CdCsP [P4/nmm, No. 129] by DFT (r2SCAN) -> total magnetic moment per formula unit 0.00 μB
Ti2BO [Cmcm, No. 63] by DFT (r2SCAN) (remark: the magnetic order is undecided) -> total magnetic moment per formula unit 0.00 μB
GaSmTe2 [R-3m, No. 166] by HSE06+D3 (remark: 4f moments left out) -> total magnetic moment per formula unit 0.00 μB
K2Mn3Po4 [Ibam] by r2SCAN+rVV10 -> total magnetic moment per formula unit 0.00 μB
VTiO3 [R-3, No. 148] by DFT-PBE -> total magnetic moment per formula unit 0.00 μB
ReNbS2Se2 [P3m1, No. 156] by optB86b-vdW -> total magnetic moment per formula unit 0.15 μB
Heusler AlVNi2 by DFT (r2SCAN) -> total magnetic moment per formula unit 0.00 μB
Zr12Au4C9Bi6 [P1] by DFT (r2SCAN) -> total magnetic moment per formula unit 0.00 μB
TiRbI3 [P1, No. 1] by r2SCAN+U+rVV10 -> total magnetic moment per formula unit 0.00 μB
Mn2Pt5Ga [Cmmm] by DFT (r2SCAN) -> total magnetic moment per formula unit 9.24 μB
SnMnFe3O7 [P63] by DFT (r2SCAN) -> total magnetic moment per formula unit 0.00 μB
VSi28C3 [I-43m, No. 217] by B3LYP -> total magnetic moment per formula unit 2.63 μB
WV2O6 [P42/mnm, No. 136] by r2SCAN+rVV10 -> total magnetic moment per formula unit 0.00 μB
Ti2SrB2O7 [R32, No. 155] by LDA+U (remark: another spin order may be lower) -> total magnetic moment per formula unit 2.00 μB
Mn4Cu3Li5O12 [C2/m, No. 12] by r2SCAN+U -> total magnetic moment per formula unit 0.00 μB
HgBiOSF [P4/nmm, No. 129] by optB86b-vdW -> total magnetic moment per formula unit 0.00 μB
Heusler AlMn2V by DFT (LDA) (remark: doubtful) -> total magnetic moment per formula unit 1.89 μB
layered VLiO2 [R-3m, No. 166] by r2SCAN+U -> total magnetic moment per formula unit 0.00 μB
ZrHf2As [P42/n, No. 86] by DFT (r2SCAN) -> total magnetic moment per formula unit 0.00 μB
Cu8GdP4 [I4/m, No. 87] by PBE+U (remark: another spin order may be lower) -> total magnetic moment per formula unit 7.06 μB
NbRu3Ba4O12 [R-3m, No. 166] by DFT (r2SCAN) -> total magnetic moment per formula unit 0.00 μB
Mn2BiScO6 [R3, No. 146] by DFT-PBE -> total magnetic moment per formula unit 8.0 μB
Ni3MnCs4F12 [R-3m, No. 166] by DFT (r2SCAN) (remark: another spin order may be lower) -> total magnetic moment per formula unit 11.0 μB
Co2KO4 [P21/m, No. 11] by DFT (r2SCAN) -> total magnetic moment per formula unit 1.00 μB